Within r2SCAN, MoN2 in P63/mmc (-2.4% uniaxial strain along [11-20]) is found to have a lowest optical phonon at the zone centre (negative if imaginary) of 160.2 cm⁻¹, a mean lattice thermal conductivity at 300 K of 129.8 W/(m K), a lattice thermal conductivity across the c axis at 300 K of 128.9 W/(m K), a lattice thermal conductivity along the c axis at 300 K of 131.5 W/(m K) and a mean lattice thermal conductivity at 300 K with a single isotope of each element of 183.3 W/(m K).
Within r2SCAN, Cu3 La6 Ni1 in Amm2 (-0.5% uniaxial strain along [010]) is found to have a lowest optical phonon at the zone centre (negative if imaginary) of -34.86 cm⁻¹.
Sr6Pd3Zn in P21/m was studied in r2SCAN, where its mean Bader basin volume (Sr) equals 27.7 Å³, its mean Bader basin volume (Pd) equals 45.7 Å³ and its mean Bader basin volume (Zn) equals 44.3 Å³.
Hf2 Pt4 Sb4 Zr1 in I-42m was studied in r2SCAN, where its mean phonon frequency (Hf) equals 135 cm-1, its mean phonon frequency (Zr) equals 193 cm-1, its mean phonon frequency (Pt) equals 117 cm-1 and its mean phonon frequency (Sb) equals 144 cm-1.